1. Ir(001) on CaSnO3(001) (orthorhombic perovskite structure): r2SCAN+rVV10 with HSE06 band edges electron barrier height 0.940 eV
2. BaCuCm2O5 [P4/mbm, tetragonal]: r2SCAN shifted to the HSE06 gap refractive index n (λ → ∞) 2.17, ε_∞ 4.69, refractive index at 589 nm 2.23, long-wavelength Δn 0.030, optical birefringence at 589 nm 0.049, Abbe value 23
3. Sn2VF6 [C2/m, monoclinic]: r2SCAN+U+rVV10 elastic constant C11 33.6 GPa, elastic constant C12 10.0 GPa, elastic constant C13 20.8 GPa, elastic constant C22 114 GPa, elastic constant C23 44.9 GPa, elastic constant C33 77.2 GPa
4. CaLa2Bi2 [P4/mbm, tetragonal]: r2SCAN+rVV10 ΔH_f -1.08 eV atom⁻¹